Crystal & Space group & Case & Functional & E_vac − E_CBM [eV] \\
\hline
In3Ga2AsSb4 & Cm, #8 & (010)-oriented surface, 6.7 Å film & DFT-PBEsol & 4.56 \\